{"compound": "VPt2SSe5", "space_group": "Cm", "method": "r²SCAN+D3(BJ)", "cell volume V [Å³]": 375.0, "number of formula units Z": 2}
{"compound": "K₂H₂P₂O₆·H₂O", "space_group": "P2₁/c", "method": "r2SCAN", "unit cell volume (60 atoms) [Å³]": 789.6, "volume per atom [Å³]": 13.16}
{"compound": "Y₃RuAu₂", "space_group": "P4/mmm", "method": "r²SCAN+rVV10", "conventional cell volume [Å³]": 129.3, "number of formula units Z": 1}
{"compound": "FeNi₈Cu₆", "space_group": "P3̄m1", "method": "r2SCAN", "unit cell volume [Å³]": 164.4, "number of atoms in the cell": 15}
{"compound": "cubic sodium chlorate", "method": "r2SCAN", "unit-cell volume [Å³]": 281.8, "number of atoms in the cell": 20}
{"compound": "ZrSSe", "space_group": "C2/m", "method": "PET-MAD-S 1.6+D3(BJ) (machine-learned potential)", "cell volume V [Å³]": 291.8, "number of atoms in the cell": 12}
{"compound": "Ca₃BeCo₁₆O₃₂", "space_group": "P1", "method": "r²SCAN+U", "volume of the conventional unit cell (Z = 1) [Å³]": 576.7}
{"compound": "Au₂CuGa₂", "space_group": "Fmm2", "method": "PET-OMat-S (machine-learned potential)", "unit cell volume [Å³]": 331.1, "number of atoms in the cell": 20, "volume per atom [Å³]": 16.55}
{"compound": "ZnInGaTe₄", "space_group": "I4̄", "method": "r²SCAN+rVV10", "unit cell volume (14 atoms) [Å³]": 445.2, "volume per atom [Å³]": 31.80}
{"compound": "NiCoMnMo₄B₇N₇SeS₇Br₃Cl₃", "space_group": "P3", "method": "r²SCAN+rVV10", "conventional cell volume [Å³]": 1158, "number of atoms in the cell": 70}
{"compound": "Nb2GeN", "space_group": "P63/mmc", "method": "r2SCAN", "unit cell volume [Å³]": 113.0, "number of atoms in the cell": 8}
{"compound": "Sc₂Al₃Ge", "space_group": "R3̄m", "method": "LDA", "unit cell volume (hexagonal axes, 18 atoms) [Å³]": 300.3}
{"compound": "CoFeTi₄S₈", "space_group": "P1̄", "method": "r2SCAN", "cell volume [Å³]": 233.2, "number of atoms in the cell": 14}
{"compound": "HgN2", "space_group": "C2/m", "method": "r2SCAN", "remark": "doubtful: two programs disagree under PBEsol", "cell volume V [Å³]": 157.5, "number of atoms in the cell": 6}
{"compound": "WRuIr₂", "space_group": "Cmcm", "method": "OFR2", "cell volume V [Å³]": 227.1, "number of formula units Z": 4}
{"compound": "AlB₄N₃P₂", "space_group": "Cm", "method": "HSE06", "volume of the conventional unit cell (20 atoms) [Å³]": 177.7}
{"compound": "Sc₂GaAlO₆", "space_group": "P6̄m2", "method": "r²SCAN+rVV10", "cell volume V [Å³]": 106.1, "number of formula units Z": 1}
{"compound": "LiRh2Pb", "space_group": "Fm-3m", "method": "r2SCAN", "cell volume (16 atoms) [Å³]": 246.2, "volume per atom [Å³]": 15.39}
{"compound": "PuOI", "space_group": "P4/nmm", "method": "rVV10", "conventional cell volume [Å³]": 149.6, "number of atoms in the cell": 6}
{"compound": "InAl₂AsP₂", "space_group": "Cm", "method": "r2SCAN", "cell volume V [Å³]": 274.1, "number of formula units Z": 2}
{"compound": "Sr₂CuPdO₄", "space_group": "P2₁/m", "method": "r2SCAN", "cell volume V (Z = 2) [Å³]": 235.5, "volume per atom [Å³]": 14.72}
{"compound": "Li₂Al", "space_group": "Cmcm", "method": "SevenNet-0 (machine-learned potential)", "unit cell volume (Z = 4) [Å³]": 196.0, "volume per atom [Å³]": 16.33}
{"compound": "LiBSe₂", "space_group": "P3m1", "method": "PBE", "volume of the conventional unit cell [Å³]": 74.49, "number of atoms in the cell": 4, "volume per atom [Å³]": 18.62}
{"compound": "Ge₃Si₃N₈", "space_group": "P6̄", "method": "r2SCAN", "cell volume [Å³]": 158.5, "number of formula units Z": 1}
{"compound": "NbCuAl", "space_group": "Imma", "method": "MACE-MPA-0 (machine-learned potential)", "volume of the conventional unit cell (12 atoms) [Å³]": 176.7}
{"compound": "CsReCl4", "space_group": "P4/mmm", "method": "rev-vdW-DF2", "cell volume V [Å³]": 456.4, "number of formula units Z": 2}
{"compound": "MgPd₃", "space_group": "I4/mmm", "method": "PBE", "conventional cell volume [Å³]": 125.4, "number of formula units Z": 2, "volume per atom [Å³]": 15.67}
{"compound": "H₂MgO₂", "space_group": "Cm", "method": "r2SCAN", "unit cell volume [Å³]": 154.9, "number of atoms in the cell": 20}
{"compound": "Ba₂NBr", "space_group": "R3̄m", "method": "r2SCAN", "conventional cell volume (hexagonal axes) [Å³]": 352.2, "number of formula units Z": 3}
{"compound": "Ni₈Sb", "space_group": "I4/mmm", "method": "PBEsol", "volume of the unit cell (Z = 2) [Å³]": 202.5}
{"compound": "CdZn₂O₃", "space_group": "Cmc2₁", "method": "PBEsol", "unit-cell volume [Å³]": 313.4, "number of formula units Z": 4}
{"compound": "Sr₂AuAs", "space_group": "R3m", "method": "r2SCAN", "volume of the conventional unit cell (hexagonal axes) [Å³]": 398.6, "number of atoms in the cell": 12}